Computed values

Crystal	Space group	System	Functional	E<sub>ad</sub> of S using RPBE [eV]
Ag<sub>3</sub>Sb	Pmmn, orthorhombic	(100) surface plane, slab: large	RPBE	-0.17